Simulation summary

With GGA-PBE, we obtain for Ca₄LaO₁₀B₃ (space group Cm) a cell volume V of 476.3 Å³ and a number of formula units Z of 2. Calculations on Ag2S (space group P43212) with r²SCAN yield a cell volume V of 241.6 Å³ and a number of formula units Z of 4. Calculations on Ni₂ScLuSb₂ (space group R3m) with GGA-PBEsol yield a cell volume V (hexagonal axes, 18 atoms) of 342.5 Å³. With GGA-PBEsol, we obtain for Zr4AsSe3S2 (space group C2/m) a cell volume V of 440.6 Å³, a number of atoms in the cell of 20 and a volume per atom of 22.03 Å³.